First-principles data

[HSE06+D3] Sb8Se9S3 [P-1]: magnetic moment per formula unit = 0.00 μB
[HSEsol] YCu3O6 [I4_1/a]: magnetic moment per formula unit = 0.00 μB
[r2SCAN] SrEuAu2P2 [Imm2] (remark: another spin order may be lower): magnetic moment per formula unit = 7.00 μB
[HSE06+D3] PtO2 [Pa-3]: magnetic moment per formula unit = 0.00 μB
[r²SCAN+rVV10] KPd4P2 [Cmmm]: magnetic moment per formula unit = 0.00 μB
[r2SCAN] NaZnAs [P4/nmm]: magnetic moment per formula unit = 0.00 μB
[r2SCAN] ScCoGe [Pnma]: magnetic moment per formula unit = 0.00 μB
[r2SCAN] LiTb6Mg22 [Fm-3m] (remark: 4f moments left out): magnetic moment per formula unit = 0.00 μB